DFT results

* half-Heusler SmPtSb: DFT (PBE) unit-cell volume 301.2 Å³, number of atoms in the cell 12, volume per atom 25.10 Å³
* LaNi3Rh2 (P6/mmm): r2SCAN meta-GGA cell volume V 92.70 Å³, number of formula units Z 1
* As1 Ta1 (I4_1md): r2SCAN+rVV10 cell volume (Z = 4) 137.6 Å³
* Au3 Mn2 (I4/mmm): HSE12 (remark: not the ground state) cell volume V 172.3 Å³, number of formula units Z 2, volume per atom 17.23 Å³
* CsBa2ZrS4F (I4/mcm): r2SCAN meta-GGA unit cell volume 1067 Å³, number of formula units Z 4
* Ge2 Li1 Ni2 Y1 (P-3m1): r2SCAN meta-GGA volume of the conventional unit cell (Z = 1) 92.76 Å³
* In3Se2S (Cm): PBE+D3(BJ) volume of the conventional unit cell (Z = 4) 671.8 Å³
* Pd2 Sb1 Sn1 (P-6m2): DFT (PBEsol) cell volume V (4 atoms) 79.52 Å³, volume per atom 19.88 Å³